{"compound": "YNiCu2Ga", "space_group": "Imm2", "method": "r²SCAN", "absorption of a small sphere in water (400 to 700 nm) [μm²/μm³]": 22, "absorption of a small sphere in water (700 to 1350 nm) [μm²/μm³]": 4.1}
{"compound": "RbRuOsO6", "space_group": "Imma", "method": "r²SCAN", "sizes of spin moments (with spin-orbit coupling, Ru) [μB]": 1.14, "sizes of spin moments (with spin-orbit coupling, Os) [μB]": 0.45}